First-principles data

At the rVV10+SOC level, MnTe2 (space group P-3m1) shows a net magnetization of 1.0 μ_B/atom.